- pseudolyonsite (V$_2$Cu$_3$O$_8$), at 300 K: r2SCAN meta-GGA median mean free path of heat carriers 49 nm, median v$_g$ (heat carriers) 3.2 km s⁻¹, κ-weighted median phonon relaxation time 14 ps
- CaNiSi2O6 in C2/c, at 300 K: r²SCAN+U median mean free path of heat carriers 27 nm, median v$_g$ (heat carriers) 3.8 km s⁻¹, κ-weighted median phonon relaxation time 6.1 ps
- ordered TiGe$_{0.25}$Si$_{1.75}$ in P-1, #2, at 600 K: r2SCAN meta-GGA median mean free path of heat carriers 19 nm, median v$_g$ (heat carriers) 4.0 km s⁻¹, κ-weighted median phonon relaxation time 4.6 ps
- 3R-MoTe2 in R3m, at 600 K: r²SCAN+rVV10 median mean free path of heat carriers 45 nm, median v$_g$ (heat carriers) 2.3 km s⁻¹, κ-weighted median phonon relaxation time 17 ps
- Mg2OS in Pmmn, at 300 K: r2SCAN meta-GGA median mean free path of heat carriers 11 nm, median v$_g$ (heat carriers) 3.8 km s⁻¹, κ-weighted median phonon relaxation time 3.1 ps
- ordered Mg$_{0.4}$Cd$_{0.2}$Zn$_{0.4}$S in I-4m2, #119, at 600 K: r2SCAN meta-GGA median mean free path of heat carriers 39 nm, median v$_g$ (heat carriers) 2.5 km s⁻¹, κ-weighted median phonon relaxation time 16 ps
- Al$_2$Zn$_3$S$_6$ in R3, #146, at 300 K: r2SCAN meta-GGA median mean free path of heat carriers 240 nm, median v$_g$ (heat carriers) 2.8 km s⁻¹, κ-weighted median phonon relaxation time 65 ps
- Tl2Sc2TeS6 in C2/m, at 300 K: r²SCAN+rVV10 median mean free path of heat carriers 5.2 nm, median v$_g$ (heat carriers) 1.7 km s⁻¹, κ-weighted median phonon relaxation time 2.7 ps